In₂AsP [P3m1]
functional: GFN1-xTB (tight binding)
conventional cell volume: 109.0 Å³
number of atoms in the cell: 4
volume per atom: 27.25 Å³

γ-TiAl [P4/mmm]
functional: MACE-MPA-0 (machine-learned potential)
conventional cell volume (2 atoms): 32.30 Å³